{"compound": "ZnSrAsF", "space_group": "P4/nmm, no. 129", "system": "zinc-on-strontium antisite (ZnSr), at the allowed chemical potentials that minimize its formation energy", "method": "r2SCAN with HSE06 band edges", "formation energy with Fermi level in mid gap [eV]": 2.37}
{"compound": "ZnBa2N2", "space_group": "I4/mmm, no. 139", "system": "nitrogen-site carbon (CN), at the allowed chemical potentials that minimize its formation energy", "method": "r2SCAN with HSE06 band edges", "formation energy with Fermi level in mid gap [eV]": 3.46}
{"compound": "HgCd2Te2Se", "space_group": "Cmc21", "system": "N on Te's site, in the growth that favours it most", "method": "r2SCAN+rVV10 with HSE06 band edges", "formation energy with Fermi level in mid gap [eV]": 3.76}
{"compound": "CdMgTeSe", "space_group": "R3m, no. 160", "system": "cadmium-site neodymium (NdCd), at the allowed chemical potentials that minimize its formation energy", "method": "r2SCAN+rVV10 with HSE06 band edges", "remark": "further charges may be stable", "formation energy with Fermi level in mid gap [eV]": 1.37}